First-principles data

compound; space group; system; method; result
SrLa2S2F4; I4/mmm, no. 139; -; r²SCAN; compression modulus 92 GPa
MnH2P2O7; C2/c, no. 15; -; r2SCAN+U; "H quadrupolar coupling constant CQ (absolute value) 0.166 MHz; maximum hydrogen nuclear quadrupole resonance (NQR) frequency 0.130 MHz; main component Vzz of the EFG tensor at P -5.54 ×10²¹ V/m²; EFG asymmetry (P) 0.83"
LaScCu2Ga2 intermetallic; P-3m1, no. 164; -; r²SCAN; "width of the photon-energy range with hyperbolic dispersion 0.00 eV; average interband ε₂ between 800 and 2500 nm 30"
ZnCrN2 (zinc chromium nitride); Pna2_1, no. 33; (001) face, ZnCr-terminated, with N beneath and, on the other side, N-terminated, with N and ZnCr beneath; r²SCAN; "mean E_surf 1.29 J m⁻²; mean tensile surface stress averaged over in-plane directions -0.3 N/m"
I4/mmm Sr4P2O(110) on I-42d CuGaSe2(101); -; -; r2SCAN+rVV10 with HSE06 band edges; "barrier height for holes going from Sr4P2O to CuGaSe2 1.04 eV; barrier height for electrons going from CuGaSe2 to Sr4P2O 1.58 eV"
Ti2RhCu intermetallic; I4/mmm, no. 139; -; r²SCAN; "width of the photon-energy range with hyperbolic dispersion 0.00 eV; average interband ε₂ between 800 and 2500 nm 46"
Hf2N; P-3m1; -; r²SCAN; ρλ product along the least favorable axis 12.2 ×10⁻¹⁶ Ω m²
La2AsSe; I4_1/amd, no. 141; -; r2SCAN+rVV10; "shortest La–As distance 3.02 Å; shortest La–Se distance 3.06 Å"